SrAl2Te4 [I422, #97] / r2SCAN+rVV10 / ρ 4.68 g/cm3 / energy relative to competing phases 14 meV atom⁻¹ / cohesive energy 3.76 eV/atom
YB3O6 (yttrium metaborate) [P-6c2, #188] / r2SCAN meta-GGA / ρ 2.31 g/cm3 / energy relative to competing phases 97 meV atom⁻¹ / cohesive energy 6.84 eV/atom
Ca3Au2Si2 [Imm2, #44] / r2SCAN meta-GGA / ρ 5.63 g/cm3 / energy relative to competing phases 68 meV atom⁻¹ / cohesive energy 3.88 eV/atom / density of states at the Fermi energy 0.58 per eV per atom
Hf9Re3PtSi [P6_3/mmc, #194] / r2SCAN meta-GGA / ρ 14.62 g/cm3 / cohesive energy 6.97 eV/atom / density of states at the Fermi energy 0.379 per eV per atom
NaAlF4 (sodium tetrafluoroaluminate) [Cmcm, #63] / r2SCAN+rVV10 / ρ 2.99 g/cm3 / energy relative to competing phases 7 meV atom⁻¹ / cohesive energy 5.04 eV/atom
Tl3ScF6 [C2/c, #15] / r2SCAN meta-GGA / ρ 6.84 g/cm3 / energy relative to competing phases -6 meV atom⁻¹ / cohesive energy 4.43 eV/atom
Zr5Pb [P-62m] / r2SCAN meta-GGA / ρ 7.87 g/cm3 / energy relative to competing phases 82 meV atom⁻¹ / cohesive energy 5.30 eV/atom / density of states at the Fermi energy 1.16 per eV per atom
Ga4Sb3As [P-43m, #215] / GGA-PBE / ρ 5.259 g/cm3 / mean NN distance 2.596 Å / lattice parameter a 6.101 Å / average bond length from As to its 4 closest atoms 2.549 Å / average bond length from Sb to its 4 closest atoms 2.674 Å